Task: estimate the r2SCAN+rVV10 result for Pbam PbZrO3(001), distorted by relaxation, on Fm-3m TiN(100) (remark: carriers leaked into the film; an idealized interface; this method failed its lab check).
Answer: inverse interface capacitance with frozen ions -0.1 m²/F and added equivalent oxide thickness with frozen ions 0.0 Å